* Co$_2$MnS$_4$ (space group P4$_1$22): HSE06 computed electronic band gap 0.00 eV
* BaTeS$_3$ (space group Pnma): HSE06 computed electronic band gap 2.61 eV
* Sr$_3$C$_3$H$_2$ (space group Cmcm): HSE06 computed electronic band gap 1.54 eV
* CsBiP$_2$S$_6$ (space group P2$_1$): r²SCAN+rVV10 computed electronic band gap 2.67 eV
* RbAu$_3$Si (space group R3m): N12 computed electronic band gap 0.00 eV
* Si$_3$C$_4$ (space group C2/m), shear strain of +1.5% between the [100] and [010] directions: HLE17 computed electronic band gap 1.58 eV
* TaNi15Ge4 (space group P4/mmm): r²SCAN computed electronic band gap 0.00 eV
* KPb2Cl5 (space group P21/c), on the r2SCAN+rVV10 structure: HSE06 with spin-orbit coupling (remark: it relaxed far from the starting structure) computed electronic band gap 3.96 eV; vs experimental value: band gap 4.79 eV (monoclinic)
* CsZnInP$_2$ (space group C2/m): HISS computed electronic band gap 1.86 eV
* Mn7Ga (space group I4/mmm): PBEsol computed electronic band gap 0.00 eV
* CaLa$_6$Te$_8$ (space group Fm$\bar{3}$m): HSE06 computed electronic band gap 0.00 eV
* marcasite FeS$_2$: GW (G₀W₀@PBE) computed electronic band gap 0.86 eV
* ordered Cs$_{0.5}$Li$_{0.5}$Ni$_6$SbO$_9$ (space group P$\bar{1}$): r²SCAN+U computed electronic band gap 2.81 eV
* Ti$_3$OCl$_7$ (space group Cm): HSE06 computed electronic band gap 2.46 eV
* Pd$_8$Ag, (100) thin film, approximately 8 Å thick, {110} in cubic notation, with platinum replacing the outermost palladium: r²SCAN computed electronic band gap 0.00 eV
* In$_2$SnS (space group I$\bar{4}$2d): r²SCAN+rVV10 computed electronic band gap 0.00 eV
* MgAl2Si6O16 (space group P1): HSE06 computed electronic band gap 6.62 eV
* NaNdF$_4$ (space group P3): r²SCAN0 (remark: 4f levels left out) computed electronic band gap 10.98 eV
* BaI$_2$ (space group Pa$\bar{3}$): HSE06 computed electronic band gap 4.91 eV
* ZnInAl$_2$AsSe$_4$ (space group P1): r²SCAN+rVV10 computed electronic band gap 2.22 eV
* Ca$_2$Ni (space group I4/mcm), constrained to the Ca$_2$Rh lattice: r²SCAN computed electronic band gap 0.00 eV
* NaLi2CuBr4 (space group I-42m): HSE06 computed electronic band gap 4.03 eV
* NiTe (space group P4/nmm): HSE06 computed electronic band gap 0.00 eV
* VPdAsO (space group P4/nmm): HSE06 computed electronic band gap 0.00 eV
* CdAsP (space group Pna2$_1$): HSE06 computed electronic band gap 1.83 eV
* SrGa$_6$ (space group P4/nbm): HISS computed electronic band gap 0.00 eV
* Ag$_3$TaSSe$_3$ (space group R3m), (11$\bar{2}$0) plane strained biaxially by -1%: HSE06 computed electronic band gap 2.48 eV
* ordered LaAl$_{0.75}$Ga$_{0.25}$ (space group C2/m): PBEsol computed electronic band gap 0.00 eV
* AcPuO$_4$(OH)$_2$ (space group P$\bar{1}$): HSE06 computed electronic band gap 3.40 eV
* AlB3N3As (space group R3m): AM05 computed electronic band gap 0.00 eV
* ordered Ba$_{1.5}$Sr$_{0.5}$ZrReO$_6$ (space group Pn$\bar{3}$m): HSE06 computed electronic band gap 1.44 eV
* K$_3$Ta$_2$AsSe$_{11}$ (space group Cc): HSE06, corrected for spin-orbit coupling computed electronic band gap 2.02 eV